Calculated properties

G₀W₀@HSE06 gives alpha-SnSe [Pnma] (at the r2SCAN+rVV10 geometry) a theoretical minimum direct band gap of 1.62 eV. In experiments on it, the smallest direct gap is 1.2 eV (orthorhombic, 300 K).
HSE06 hybrid DFT gives TlCo(SO4)2 [C2/m] a theoretical minimum direct band gap of 2.31 eV and a bandgap calculated with spin–orbit coupling (SOC) of 2.29 eV.
HSE06 hybrid DFT gives ordered Ta0.5Nb0.5VO3 [R3] a theoretical minimum direct band gap of 1.49 eV.
HSE06 hybrid DFT predicts that Ba5PtAs2O [Cmc21] has a theoretical minimum direct band gap of 1.29 eV, a bandgap calculated with spin–orbit coupling (SOC) of 1.19 eV and a theoretical spin-orbit-corrected direct band-gap energy of 1.21 eV.